Simulation summary

compound & symmetry & method & onset of direct absorption at 1 per μm [eV] & calculated onset above band gap [eV] & onset of direct absorption at 10 per μm [eV] & direct absorption at 589 nm [per μm] & efficiency of an ideal solar cell 0.5 μm thick by direct absorption [%] \\
\hline
RbAcGeO4 & No. 11 & r²SCAN shifted to the HSE06 gap & 5.31 & 0.13 & 6.26 & 0.00 & 0.0 \\
KCeNbO5 & No. 15 & r²SCAN shifted to the HSE06 gap & 4.53 & 0.54 & 4.82 & 0.00 & 0.0 \\
Th2S5 & Pbcn & r²SCAN shifted to the HSE06 gap & 2.78 & 0.04 & 2.81 & 0.00 & 7.2 \\
NiFeCrO4 & P21 & r²SCAN+U shifted to the HSE06 gap & 3.28 & 0.40 & 3.52 & 0.00 & 2.2 \\
Mg(H2PO4)2·2H2O & No. 14 & r²SCAN+rVV10 shifted to the HSE06 gap & 8.53 & 0.87 & 9.29 & 0.00 & 0.0 \\
K2Mg3O4 & No. 15 & r²SCAN shifted to the HSE06 gap & 4.81 & 0.24 & 5.57 & 0.00 & 0.0 \\
Pb3O2(CO3) & No. 62 & r²SCAN+rVV10 shifted to the HSE06 gap & 3.71 & 0.19 & 4.08 & 0.00 & 0.5 \\
C11H9F2N3O & P-1 & r²SCAN+rVV10 shifted to the HSE06 gap & 4.50 & 0.02 & 4.80 & 0.00 & 0.0 \\
BaGeO3 & No. 189 & r²SCAN shifted to the HSE06 gap & 5.48 & 0.46 & 6.15 & 0.00 & 0.0 \\
Y2RhSbO7 & Imma & r²SCAN shifted to the HSE06 gap & 3.69 & 0.95 & 4.02 & 0.00 & 0.9 \\
K3ZnNi2F9 & No. 123 & r²SCAN+U shifted to the HSE06 gap & 6.72 & 0.41 & 6.96 & 0.00 & 0.0 \\
C7H3OClF2 & No. 2 & r²SCAN+rVV10 shifted to the HSE06 gap & 3.87 & 0.04 & 4.32 & 0.00 & 0.1 \\